First-principles data

[DD-RSH-CAM] RbSmO2 (space group R-3m, No. 166), vanadium incorporated on the Sm sublattice (remark: further charges may be stable; 4f levels left out): trap depth Ec − Et (+2/+1) = 4.39 eV, trap level Et − Ev (+1/0) = 3.07 eV, trap depth Ec − Et (+1/0) = 3.45 eV, trap level Et − Ev (0/-1) = 4.87 eV, trap depth Ec − Et (0/-1) = 1.65 eV
[r2SCAN meta-GGA] ZrNiCuAl (space group P-6m2, No. 187): enthalpy of formation = -0.5 eV per atom
[r2SCAN+rVV10 with HSE06 band edges] C17H17ClN2O3 (space group P-1, No. 2), Cl-site vacancy, reservoirs: phases into which the host would decompose (remark: Its formation energy is below zero at every Fermi level, so either the crystal takes up this defect in bulk, or a competing phase that would limit it isn't listed): defect formation energy at the valence band maximum (q = +1) = 0.34 eV, defect formation energy at the valence band maximum (q = 0) = -0.62 eV, defect formation energy at the valence band maximum (q = -1) = 1.73 eV
[r2SCAN meta-GGA] La2ScSn2 (space group P4/mbm, No. 127): μ_0M_s = 0.044 T, spin polarization P at the Fermi energy = -5 %
[r2SCAN+U] LiNd2FeO6 (space group R-3) (remark: 4f levels left out): E_above_hull = 0.0 meV/atom, mass per unit volume = 6.79 g/cm³, net non-4f magnetic moment = 0.00 μB per formula unit
[HSE06 hybrid DFT] Sc2WO6 (space group P42/mnm, No. 136): calculated bandgap = 4.0 eV
[r2SCAN+rVV10] RbKTiCl6 (space group P312, No. 149): in-plane (ab) electron effective mass = 34 m₀, electron effective mass along c = 8.0 m₀
[r2SCAN meta-GGA] ZnB2O4 (space group C2/c, No. 15), at a temperature of 300 K: median heat-carrier MFP = 8.7 nm, median heat-carrier speed = 3.9 km/s, median phonon lifetime (heat-carrying modes) = 2.8 ps